Computed values

- Cu2Ge2MoTe5 (P2/c): r²SCAN+rVV10 cell volume V (20 atoms) 527.4 Å³
- InGaAlSb3 (Imm2, No. 44): PET-OMAD-S (machine-learned potential) cell volume V 367.9 Å³, number of formula units Z 2
- ThTe2 (thorium ditelluride) (I4_1/amd, No. 141): r²SCAN+rVV10 cell volume V (12 atoms) 512.3 Å³
- BiSbSe2S (P3m1): r²SCAN+D4 cell volume V (Z = 1) 138.8 Å³
- MgCdZn2Se4 (P-42m, No. 111): r2SCAN cell volume V 200.4 Å³, number of formula units Z 1
- Lu3P2Se (P-3m1, No. 164): r2SCAN cell volume V 128.5 Å³, number of atoms in the cell 6
- YCu2Ag3 (P6/mmm, No. 191): r2SCAN cell volume V 108.8 Å³, number of formula units Z 1, volume per atom 18.14 Å³
- ordered K0.5Li0.5NbSe3 (R32, No. 155): MACE-MPA-0 (machine-learned potential) cell volume V (hexagonal axes) 752.7 Å³, number of atoms in the cell 30, volume per atom 25.09 Å³
- PdPtS2 (P4_2/m, No. 84): r2SCAN cell volume V 276.3 Å³, number of formula units Z 4
- A15 Ti3Ir: HSE06 cell volume V (8 atoms) 123.8 Å³
- AgSbO3 (Fd-3m): r2SCAN cell volume V 1088 Å³, number of formula units Z 16, volume per atom 13.60 Å³
- SnTe (tin telluride) (P6_3/mmc, No. 194): MS-B86bl cell volume V (4 atoms) 129.4 Å³, volume per atom 32.36 Å³
- InGaIrO6 (P-31c, No. 163): r2SCAN cell volume V (18 atoms) 203.4 Å³, volume per atom 11.30 Å³
- MgSn2 (C2/m, No. 12): PET-OMAD-S (machine-learned potential) (remark: doubtful: it relaxed to a cell whose proportions differ from the given one's by over 8%) cell volume V (12 atoms) 291.9 Å³
- CdIn2Te4 (cadmium indium telluride) (P-42m, No. 111): r²SCAN+rVV10 cell volume V 247.2 Å³, number of atoms in the cell 7, volume per atom 35.32 Å³
- Mo4Pt (R-3m): HSE06 cell volume V (hexagonal axes, 15 atoms) 230.9 Å³